When Ca2BN2(N3) (P2/m) is calculated with r2SCAN, the unit cell volume is 117.6 Å³, the number of atoms in the cell is 8 and the volume per atom is 14.70 Å³.

When Y₃Cu₂Al (P4/mmm, tetragonal) is calculated with r2SCAN, the unit cell volume (6 atoms) is 130.3 Å³.

We ran PBEsol on Sr2CuSi (Amm2) and found that its unit cell volume is 217.1 Å³, its number of formula units Z is 2 and its volume per atom is 27.14 Å³.

We ran PBEsol on ordered Sr₁.₅Ca₁.₅Sn₅ (C2, monoclinic) and found that its unit cell volume is 923.4 Å³ and its number of atoms in the cell is 32.

When HgMoF6 (R-3m) is calculated with vdW-DF2, the unit cell volume (hexagonal axes, Z = 3) is 450.6 Å³.

When berndtite (stannic sulfide) (P3̄m1, trigonal) is calculated with LDA, the unit cell volume (Z = 1) is 65.14 Å³ and the volume per atom is 21.71 Å³.

We ran r²SCAN+U on Cu2MnO4 (I41/amd) and found that its unit cell volume is 317.2 Å³ and its number of atoms in the cell is 28.

When CdGa₆Te₁₀ (C2, monoclinic) is calculated with r²SCAN+rVV10, the unit cell volume is 1071 Å³ and the number of atoms in the cell is 34.